DFT results

crystal, symmetry, functional, ρ [g/cm^3], energy of cohesion [eV atom⁻¹]
Li3CuTe2, I-42d, r2SCAN meta-GGA, 4.38, 3.06